Compound, Space group, Functional, States at the Fermi level [per eV per atom]
TaMn3Ni12, P4/mmm, DFT (r2SCAN), 0.55
MgSc₂Se₃, Immm, DFT (r2SCAN), 0.51
Sc₂Mg₂Ag₂AuTl, P-4m2, DFT (r2SCAN), 0.48
Y2Cu2In, P4/mbm, DFT (r2SCAN), 0.80
Y₄AuGa₁₂, Im-3m, DFT (r2SCAN), 0.30
CaYAuSn, F-43m, DFT (r2SCAN), 0.31
Ag₇RhF₁₂, R-3, DFT (r2SCAN), 0.41
ZrTi₅, C2/c, DFT (r2SCAN), 0.77